DFT results

cubic perovskite KNbO$_3$ / RPBE / cell volume V (5 atoms): 66.77 Å³ / volume per atom: 13.35 Å³
beta-Lu$_2$Si$_2$O$_7$ / MACE-MPA-0 (machine-learned potential) / unit cell volume: 280.1 Å³ / number of formula units Z: 2 / volume per atom: 12.73 Å³
Zr$_7$Nb$_6$N$_{15}$ in C2/m, no. 12 / r2SCAN / conventional cell volume: 674.8 Å³ / number of atoms in the cell: 56 / volume per atom: 12.05 Å³
BaCaTe2 in P4/mmm / PET-OMAD-S (machine-learned potential) / unit-cell volume: 148.8 Å³ / number of atoms in the cell: 4
MgCdHgZnSe$_4$ in Pm, no. 6 / MACE-MPA-0 (machine-learned potential) / unit cell volume: 223.2 Å³ / number of atoms in the cell: 8
Ti$_4$C$_3$ in C2/m, no. 12 / r2SCAN / volume of the conventional unit cell: 162.4 Å³ / number of atoms in the cell: 14
Fr$_2$OsBr$_6$ in Fm$\bar{3}$m, no. 225 / r²SCAN+rVV10 / unit cell volume: 1232 Å³ / number of atoms in the cell: 36
Tl2HgSb2Te5 in R3m / r²SCAN+rVV10 / unit cell volume (hexagonal axes, Z = 3): 971.1 Å³